First-principles data

Compound & Space group & Functional & Remark & ΔH$_{mix}$ relative to CdO (Fm$\bar{3}$m) and ZnO (Fm$\bar{3}$m) [meV/atom] \\
\hline
Zn3CdO4 & Pm-3m & DFT (PBE) & doubtful: the cell and its end members may not have kept one structure & 87.67 \\